First-principles data

According to MACE-MPA-0 (machine-learned potential), TaTiV<sub>2</sub>N<sub>4</sub> in Pmm2, no. 25 has a volume of the unit cell of 76.67 Å³ and a number of atoms in the cell of 8.